DFT results

We ran DFT-r2SCAN on Sc₃PtAg₂ (Cmmm, No. 65) and found that its ΔE_hull is 35 meV per atom, its cohesive energy per atom is 4.55 eV/atom, its density of states at the Fermi level is 0.66 per eV per atom, its bare linear specific-heat coefficient γ_b is 9.36 mJ/(mol K²), its density is 7.90 g/cc and its heat of formation with spin-orbit effects included is -0.632 eV/atom.
When SrPt₂Ga₅ (Immm, No. 71) is calculated with DFT-r2SCAN, the ΔE_hull is 25 meV per atom, the cohesive energy per atom is 4.11 eV/atom, the density of states at the Fermi level is 0.26 per eV per atom, the bare linear specific-heat coefficient γ_b is 4.80 mJ/(mol K²), the density is 9.06 g/cc and the heat of formation with spin-orbit effects included is -0.677 eV/atom.
We ran DFT-r2SCAN on LaRh₃Sb (Cmcm, No. 63) and found that its ΔE_hull is 73 meV per atom, its cohesive energy per atom is 5.20 eV/atom, its density of states at the Fermi level is 0.61 per eV per atom, its bare linear specific-heat coefficient γ_b is 7.15 mJ/(mol K²), its density is 9.84 g/cc and its heat of formation with spin-orbit effects included is -0.637 eV/atom.
When Ti₃Ta₂C₄ (C2/m, No. 12) is calculated with DFT-r2SCAN, the ΔE_hull is 35 meV per atom, the cohesive energy per atom is 7.60 eV/atom, the density of states at the Fermi level is 0.28 per eV per atom, the bare linear specific-heat coefficient γ_b is 5.94 mJ/(mol K²), the density is 8.84 g/cc and the heat of formation with spin-orbit effects included is -0.887 eV/atom.
When the (001) surface of V₂MoO₆ (P4₂/mnm, No. 136) (slab thickness = 8.2 Å) is calculated with PBEsol+DMFT, the linear specific heat coefficient γ is 15.012 mJ/(mol K²).
We ran DFT-r2SCAN on Fe5Pd6Au (Immm) and found that its ΔE_hull is 17 meV per atom, its cohesive energy per atom is 4.40 eV/atom, its density of states at the Fermi level is 0.55 per eV per atom, its bare linear specific-heat coefficient γ_b is 15.5 mJ/(mol K²), its density is 10.88 g/cc and its heat of formation with spin-orbit effects included is -0.121 eV/atom.
We ran DFT-r2SCAN on LaRuIrB2 (I-4m2) and found that its ΔE_hull is 36 meV per atom, its cohesive energy per atom is 6.63 eV/atom, its density of states at the Fermi level is 0.21 per eV per atom, its bare linear specific-heat coefficient γ_b is 2.45 mJ/(mol K²), its density is 9.53 g/cc and its heat of formation with spin-orbit effects included is -0.681 eV/atom.
When NbSnSb (Fddd, No. 70) is calculated with DFT-r2SCAN, the ΔE_hull is 20 meV per atom, the cohesive energy per atom is 4.30 eV/atom, the density of states at the Fermi level is 0.37 per eV per atom, the bare linear specific-heat coefficient γ_b is 2.64 mJ/(mol K²), the density is 8.31 g/cc and the heat of formation with spin-orbit effects included is -0.214 eV/atom.
When La₂YZnS₅ (Cmc2₁, No. 36) is calculated with DFT-r2SCAN, the ΔE_hull is 61 meV per atom, the cohesive energy per atom is 5.26 eV/atom, the density of states at the Fermi level is 0.17 per eV per atom, the bare linear specific-heat coefficient γ_b is 3.69 mJ/(mol K²) and the density is 4.85 g/cc.
When Hf2Ir (Fd-3m) is calculated with DFT-r2SCAN, the ΔE_hull is 42 meV per atom, the cohesive energy per atom is 7.39 eV/atom, the density of states at the Fermi level is 0.87 per eV per atom, the bare linear specific-heat coefficient γ_b is 6.12 mJ/(mol K²), the density is 15.51 g/cc and the heat of formation with spin-orbit effects included is -0.786 eV/atom.
We ran r2SCAN+rVV10 on CuIn₅Se₈ (P4̄2m, No. 111) and found that its heat capacity C_v at 50 K is 144 J/(mol K), its heat capacity C_v at 100 K is 252 J/(mol K), its heat capacity C_v at 200 K is 318 J/(mol K), its heat capacity C_v at 298 K is 335 J/(mol K), its heat capacity C_v at 600 K is 346 J/(mol K) and its heat capacity C_v at 1000 K is 347 J/(mol K).
When Mg₂ZrCo (P4mm, No. 99) is calculated with DFT-r2SCAN, the ΔE_hull is 105 meV per atom, the cohesive energy per atom is 3.51 eV/atom, the density of states at the Fermi level is 0.46 per eV per atom, the bare linear specific-heat coefficient γ_b is 4.28 mJ/(mol K²) and the density is 4.29 g/cc.
We ran DFT-r2SCAN on amorphous ZrCuAl (atomic ratio Zr:Cu:Al = 54:28:18) (remark: a learned potential made the glass) and found that its density of states at the Fermi level is 0.82 per eV per atom and its band-structure Sommerfeld coefficient γ_band is 2.3 ×10⁻⁴ k_B/K per atom.
We ran DFT-r2SCAN on Fe₃Pt₅ (C2/c, No. 15) and found that its ΔE_hull is 42 meV per atom, its cohesive energy per atom is 5.58 eV/atom, its density of states at the Fermi level is 0.50 per eV per atom, its bare linear specific-heat coefficient γ_b is 9.52 mJ/(mol K²), its density is 16.5 g/cc and its heat of formation with spin-orbit effects included is -0.259 eV/atom.
When Heusler ScNi₂Sn is calculated with DFT-r2SCAN, the ΔE_hull is 4 meV per atom, the cohesive energy per atom is 4.68 eV/atom, the density of states at the Fermi level is 0.57 per eV per atom, the bare linear specific-heat coefficient γ_b is 5.36 mJ/(mol K²), the density is 7.80 g/cc and the heat of formation with spin-orbit effects included is -0.532 eV/atom.
We ran DFT-r2SCAN on Y₃Ir₂Sn₃ (Cmcm, No. 63) and found that its ΔE_hull is 12 meV per atom, its cohesive energy per atom is 5.44 eV/atom, its density of states at the Fermi level is 0.48 per eV per atom, its bare linear specific-heat coefficient γ_b is 9.12 mJ/(mol K²), its density is 9.06 g/cc and its heat of formation with spin-orbit effects included is -0.883 eV/atom.
When GaSiCN (P3m1, No. 156) is calculated with DFT-r2SCAN, the S at 298.15 K is 47.76 J/(mol K).
When HfNb3 (Cmcm) is calculated with DFT-r2SCAN, the ΔE_hull is 57 meV per atom, the cohesive energy per atom is 6.36 eV/atom, the density of states at the Fermi level is 1.20 per eV per atom, the bare linear specific-heat coefficient γ_b is 11.36 mJ/(mol K²), the density is 9.98 g/cc and the heat of formation with spin-orbit effects included is 0.054 eV/atom.
When CrCoP (Pnma, No. 62) is calculated with PBEsol+DMFT, the linear specific heat coefficient γ is 18.297 mJ/(mol K²).
We ran PBEsol+DMFT on Ti2CoPd2Si4 (P-3m1) (+0.8% uniaxial strain along [11-20]) and found that its linear specific heat coefficient γ is 20.106 mJ/(mol K²).
When Ag₅BS₄ (Pmmn, No. 59) is calculated with DFT-r2SCAN, the heat capacity C_v at 50 K is 95 J/(mol K), the heat capacity C_v at 100 K is 152 J/(mol K), the heat capacity C_v at 200 K is 203 J/(mol K), the heat capacity C_v at 298 K is 223 J/(mol K), the heat capacity C_v at 600 K is 242 J/(mol K) and the heat capacity C_v at 1000 K is 247 J/(mol K).
We ran DFT-r2SCAN on Pd₂AgAu₉ (P4/mmm, No. 123) and found that its ΔE_hull is 3 meV per atom, its cohesive energy per atom is 3.57 eV/atom, its density of states at the Fermi level is 0.35 per eV per atom, its bare linear specific-heat coefficient γ_b is 10.0 mJ/(mol K²), its density is 17.02 g/cc and its heat of formation with spin-orbit effects included is -0.083 eV/atom.
When Sr₃Au₄Sb₄ (Immm, No. 71) is calculated with r2SCAN+rVV10, the ΔE_hull is 100 meV per atom, the cohesive energy per atom is 3.66 eV/atom, the density of states at the Fermi level is 0.29 per eV per atom, the bare linear specific-heat coefficient γ_b is 7.4 mJ/(mol K²), the density is 8.59 g/cc and the heat of formation with spin-orbit effects included is -0.731 eV/atom.
We ran DFT-r2SCAN on ZrRhCu₂ (I4̄m2, No. 119) and found that its ΔE_hull is 64 meV per atom, its cohesive energy per atom is 5.11 eV/atom, its density of states at the Fermi level is 0.43 per eV per atom, its bare linear specific-heat coefficient γ_b is 4.08 mJ/(mol K²) and its density is 9.18 g/cc.